Crystal  Symmetry  Theory  Result  measured
KInGeTe4  I-4  HSE06 hybrid DFT  calculated least direct gap 1.57 eV  -
HgCdBr4  I-4  HSE06+D3  calculated least direct gap 3.07 eV; density 5.48 g/cm³; energy above competing phases 49 meV/atom  -
BiRhO$_{3}$  R3m  HSE06 hybrid DFT  calculated least direct gap 1.99 eV  -
AlOCl  Pmmn  HSE06 hybrid DFT  calculated least direct gap 7.48 eV; density 2.60 g/cm³; energy above competing phases -4 meV/atom  density = 2.6 g/cm³ (powder, X-ray density, X-ray diffraction)